DFT results

W3MoSe4S4 (P-6m2) by r2SCAN+rVV10 → energy above hull 14 meV/atom, cohesive energy 5.31 eV/atom, density 7.81 g/cm³, formation energy with spin-orbit coupling -0.768 eV/atom
Ti5Si3 on AlGaSb2(001) by r2SCAN with HSE06 band edges (remark: this method failed a lab check: a barrier's change between two contacts on one III–V crystal; this method failed a lab check: a barrier's change between two nitrides or other such compounds on Si or Ge) → electron barrier 0.57 eV, hole barrier 0.28 eV
Rb2IrAgH6 (P-3m1) by r²SCAN → calculated band gap 3.19 eV
bismuth (Bi) (Cmmm) by r2SCAN+rVV10 → interband ε2 (0.5 eV) 106, interband ε2 (0.75 eV) 88, interband ε2 (1 eV) 39, interband ε2 (1.25 eV) 17, interband ε2 (1.5 eV) 9.1, interband ε2 (2 eV) 3.3
La5PdTe2 (Pbam) by r2SCAN+rVV10 → states at the Fermi level per eV per atom of its element (La 5d) 1.45, states at the Fermi level per eV per atom of its element (La 4f) 0.16, states at the Fermi level per eV per atom of its element (Pd 4d) 0.35, states at the Fermi level per eV per atom of its element (Te 5s) 0.010, states at the Fermi level per eV per atom of its element (Te 5p) 0.081
D022 TaGa3 by r2SCAN + spin-orbit coupling (remark: The undoped crystal's own electrons and holes change the coefficient by 10 μV/K or more up to 10²¹ per cm³ at 300 K, up to 10²¹ at 600 K and up to 10²¹ at 900 K, and the second set's often at heavier doping and lower temperature too. Those values, of which some even have their sign reversed, hang on the overlap, and on giving electrons and holes the same relaxation time. HSE06 gives these bands no gap) → undoped conductivity over relaxation time (a, 300 K) 89 ×10¹⁸ per Ω m s, undoped conductivity over relaxation time (a, 600 K) 100 ×10¹⁸ per Ω m s, undoped conductivity over relaxation time (a, 900 K) 110 ×10¹⁸ per Ω m s, undoped conductivity over relaxation time (c, 300 K) 66 ×10¹⁸ per Ω m s, undoped conductivity over relaxation time (c, 600 K) 73 ×10¹⁸ per Ω m s, undoped conductivity over relaxation time (c, 900 K) 85 ×10¹⁸ per Ω m s
Ruddlesden-Popper Sr3Fe2O6 (I4/mmm) by rigid-ion Morse (force field) (remark: not the ground state) → volume 13.9 Å³/atom
Cs2K2ZnSb2 (R-3m) by r2SCAN+rVV10 → electron mass (in the ab plane) 0.28 m_e, electron mass (along c) 0.30 m_e